HfTi2FeOs2Al6 (Imm2) by AM05 -> cell volume V 342.5 Å³, number of formula units Z 2